Compound & Space group & Functional & Result \\
\hline
trigonal V3SBr7 & P3m1, trigonal & r²SCAN+U+rVV10 & density 4.41 g/cm³; energy above the lowest-energy combination of other phases 31 meV per atom \\
monoclinic Tl4(CO3)F2 & Cm, monoclinic & r²SCAN & density 7.60 g/cm³; energy above the lowest-energy combination of other phases 62 meV per atom; cohesive energy Ec 4.05 eV/atom \\
cubic PmPd2Bi & Fm-3m, cubic & r²SCAN & density 11.07 g/cm³; energy above the lowest-energy combination of other phases 111 meV per atom; DOS(EF) 0.30 per eV per atom \\
tetragonal CaCoSi & P4/nmm, tetragonal & r²SCAN & density 3.68 g/cm³; energy above the lowest-energy combination of other phases 10 meV per atom; cohesive energy Ec 4.30 eV/atom; DOS(EF) 0.46 per eV per atom \\